Computed values

PET-OMat-S+D3(BJ) (machine-learned potential) run on Cd4ZnS5 [R3m] finished: unit cell volume (hexagonal axes) = 720.2 Å³, number of formula units Z = 3
HSE06+D3 run on monoclinic benzene (C6H6) [P21/c] finished: unit cell volume (24 atoms) = 228.8 Å³
r²SCAN+rVV10 run on HfZr4Se5Te5 [#156] finished: unit cell volume = 425.2 Å³, number of atoms in the cell = 15, volume per atom = 28.35 Å³
r²SCAN+rVV10 run on La3Bi2Se [#71] finished: unit cell volume = 403.2 Å³, number of atoms in the cell = 12
r2SCAN run on KMgTlF4 [I4mm] finished: unit cell volume = 217.4 Å³, number of formula units Z = 2
r2SCAN run on NaYIr4Si4 [#123] finished: unit cell volume = 164.0 Å³, number of formula units Z = 1, volume per atom = 16.40 Å³
SevenNet-0 (machine-learned potential) run on CuBiTe2 [R-3m] finished: unit cell volume (hexagonal axes) = 325.2 Å³, number of formula units Z = 3
PBEsol run on ScGaAl2N4 [#99] finished: unit cell volume = 76.09 Å³, number of atoms in the cell = 8
r2SCAN run on Y2CN2O2 [#164] finished: unit cell volume = 97.39 Å³, number of formula units Z = 1
r2SCAN run on ScAgS2O8 [#12] finished: unit cell volume = 327.1 Å³, number of formula units Z = 2, volume per atom = 13.63 Å³
PBEsol run on WTaAl2 [#65] finished: unit cell volume (8 atoms) = 125.9 Å³, volume per atom = 15.74 Å³
r²SCAN+rVV10 run on MnTa3Te8 [#160] finished: unit cell volume (hexagonal axes, 36 atoms) = 979.9 Å³
PBEsol run on Mo2Ru2CoIrSi6 [#42] finished: unit cell volume (48 atoms) = 719.5 Å³
PET-OMat-S (machine-learned potential) run on L10 NiPt [P4/mmm] finished: unit cell volume = 26.63 Å³, number of formula units Z = 1, volume per atom = 13.32 Å³
MS-B86bl run on RhPt2Mg3 [P4/mmm] finished: unit cell volume = 91.51 Å³, number of formula units Z = 1
SevenNet-l3i5+D3(BJ) (machine-learned potential) run on Hf2TiGeO8 [#21] finished: unit cell volume (24 atoms) = 301.2 Å³
BEEF-vdW run on SnGeAs2Se2 [#52] finished: unit cell volume = 753.8 Å³, number of formula units Z = 4
PET-OMAD-S (machine-learned potential) run on InAlN2 [#166] finished: unit cell volume (hexagonal axes) = 124.5 Å³, number of formula units Z = 3, volume per atom = 10.38 Å³
r2SCAN run on RbPdNbS3 [Cmcm] finished: unit cell volume (24 atoms) = 525.1 Å³, volume per atom = 21.88 Å³
r2SCAN run on CsLi3Cl4 [P-62c] finished: unit cell volume (16 atoms) = 474.4 Å³
PBE+U run on Pb3ZnV2O9 [#164] finished: unit cell volume = 191.0 Å³, number of atoms in the cell = 15
r²SCAN+U run on CoPtO2 (platinum cobaltate) [#166] finished: unit cell volume (hexagonal axes) = 123.1 Å³, number of formula units Z = 3
r2SCAN run on rock-salt tantalum carbide finished: unit cell volume (8 atoms) = 89.19 Å³
PBE run on In4SbP3 [#215] finished: unit cell volume = 230.4 Å³, number of formula units Z = 1